DFT results

* half-Heusler LiMgBi in F-43m: r2SCAN+rVV10 net magnetization 0.00 μ_B/atom
* cubic fluorite tin dioxide: PBE crystal density 7.36 g/cc, E_coh per atom 4.50 eV atom⁻¹, density of states at the Fermi energy 0.01 per eV per atom [experimental value: SnO2 (P42/mnm): density 6.99 g/cm³, cohesive energy 4.76 eV per atom (heats of formation)]